DFT results

Crystal	Space group	Theory	Mean electronic relative permittivity	Mean linear thermal expansion coefficient at 300 K [10⁻⁶/K]	Mean Grüneisen parameter at 300 K	Heat capacity at constant pressure at 300 K [J/(mol K)]	Entropy at 298.15 K [J/(mol K)]	Long-wavelength refractive index (mean over directions)
monoclinic MgBeO2	Cm, no. 8	DFT (PBEsol)	3.120	6.154	0.895	65.96	48.68	1.766
tetragonal Cu2GaBS4	I-4, no. 82	DFT (PBEsol)	8.470	7.829	1.123	168.80	199.68	2.910
HfZrGe2O8	I-4	DFT (PBEsol)	4.823	4.398	1.031	217.6	197.6	2.196